When MgHf4N5 in I4/m is calculated with GGA-PBEsol, the bulk elastic modulus is 259 GPa. When CoCu3Au4In4 in P2/m, monoclinic is calculated with PET-OMat-S (machine-learned potential), the bulk elastic modulus is 86 GPa. We ran r²SCAN on Mg2In3Ga2 in P-1, triclinic and found that its bulk elastic modulus is 49 GPa. We ran r²SCAN on ScRhIrGa in F-43m and found that its bulk elastic modulus is 196 GPa. When CuBC4N4 in P-43m, cubic is calculated with r2SCAN+rVV10, the bulk elastic modulus is 71 GPa. When CaY2ZrN4 in P2/m is calculated with r²SCAN, the bulk elastic modulus is 174 GPa. When Ca2Zn(PO4)2·2H2O in P-1 is calculated with r2SCAN+rVV10, the bulk elastic modulus is 97 GPa. When NaBrO3 (P213) is measured, the bulk modulus is 30.8 GPa (298 K, adiabatic). When NaBrO3 in P213, cubic is calculated with PBE0, the bulk elastic modulus is 27 GPa. When Mg2ScHf3N6 in C2/m, monoclinic is calculated with r²SCAN, the bulk elastic modulus is 215 GPa. When BaCoO2H in P4/mmm, tetragonal is calculated with AM05, the bulk elastic modulus is 131 GPa. We ran PET-OMAD-S (machine-learned potential) on HfTiN2S in I4mm, tetragonal and found that its bulk elastic modulus is 131 GPa. When AgZrTiS4 in Imm2, orthorhombic is calculated with r²SCAN, the bulk elastic modulus is 79 GPa.